Computed values

## monoclinic KTaSb2O6 [Pc], (011) facet
r²SCAN results
remark: may be polar
surface energy: 0.49 J m⁻²

## tetragonal Pt12AuSb3 [P4/mmm], neutral vacancy on the Pt sublattice (site 1 of 5), relative to the pure elements, supercell of 32 atoms
OFR2 results
remark: doubtful: it includes the strain energy of another functional's geometry
formation energy E_f: 0.91 eV

## orthorhombic indium(III) arsenate [Pnma], temperature: 300 K
r²SCAN results
lattice thermal conductivity along the a axis within a single 100 nm grain: 3.2 W m-1 K-1
lattice contribution to the thermal conductivity along b within one grain of size 100 nm: 3.6 W m-1 K-1
lattice thermal conductivity κ_L of an individual 100 nm crystallite along the c axis: 2.9 W m-1 K-1

## orthorhombic thallium(I) metavanadate [Pbcm]
r²SCAN results
inverse volume compressibility: 34.3 GPa